* trigonal KAsP<sub>2</sub>O<sub>8</sub> (space group P-3): DFT (r2SCAN) electron mass (in the ab plane) 1.3 m_e, electron mass (along c) 1.6 m_e
* tetragonal AgPdAuF<sub>6</sub> (space group P4<sub>2</sub>nm): DFT (r2SCAN) electron mass (in the ab plane) 1.1 m_e, electron mass (along c) 11 m_e
* Cs3Dy2TmSe6 (space group C2/m): r²SCAN+rVV10 electron mass (along b) 0.42 m_e, electron mass (along a) 0.42 m_e, electron mass (normal to the ab plane) 0.55 m_e
* β-Ni2As2O7 (space group C2/m): r²SCAN+U electron mass (at 5° from the normal to the ab plane) 0.36 m_e, electron mass (at 5° from a) 0.38 m_e, electron mass (along b) 0.38 m_e
* Na3AsOS3 (space group Cmc21): DFT (r2SCAN) electron mass (along b) 0.40 m_e, electron mass (along a) 0.45 m_e, electron mass (along c) 1.6 m_e
* orthorhombic Na<sub>5</sub>CuF<sub>8</sub> (space group Cmmm): DFT (r2SCAN) electron mass (along b) 43 m_e, electron mass (along a) 44 m_e
* triclinic RuMo<sub>2</sub>Se<sub>4</sub> (space group P-1): DFT (r2SCAN) electron mass (at 4° from [01−1]) 0.53 m_e, electron mass (at 9° from [011]) 1.1 m_e, electron mass (at 6° from the normal to the bc plane) 15 m_e
* monoclinic RbAcPtO<sub>3</sub> (space group C2/m): DFT (r2SCAN) electron mass (along b) 0.14 m_e, electron mass (along a) 2.6 m_e
* olivine-type NaTbGeO<sub>4</sub>: DFT (r2SCAN) electron mass (along a) 0.42 m_e, electron mass (along c) 0.46 m_e, electron mass (along b) 0.47 m_e
* triclinic C<sub>12</sub>H<sub>18</sub>BBrN<sub>3</sub>P (space group P-1): r²SCAN+rVV10 electron mass (at 21° from [110]) 31 m_e
* rhombohedral LaZnAsO (space group R-3m): DFT (r2SCAN) electron mass (in the ab plane) 0.27 m_e, electron mass (along c) 2.3 m_e
* monoclinic C<sub>12</sub>H<sub>14</sub>N<sub>2</sub>NiO<sub>4</sub> (space group C2/c): r²SCAN+rVV10 electron mass (at 5° from c) 9.8 m_e, electron mass (along b) 13 m_e, electron mass (at 5° from the normal to the bc plane) 24 m_e
* K2CuCl2F2 (space group Cmce): DFT (r2SCAN) electron mass (along c) 6.8 m_e, electron mass (along a) 8.4 m_e, electron mass (along b) 12 m_e
* TlCeBr4 (space group C2/c): r²SCAN+U electron mass (along c) 27 m_e
* CaAg2HgCl6 (space group R3): r²SCAN+rVV10 electron mass (in the ab plane) 0.50 m_e, electron mass (along c) 0.56 m_e
* RbMnCrSe3 (space group P21/m): r²SCAN+rVV10 electron mass (along b) 3.4 m_e, electron mass (at 3° from the normal to the ab plane) 11 m_e, electron mass (at 3° from a) 36 m_e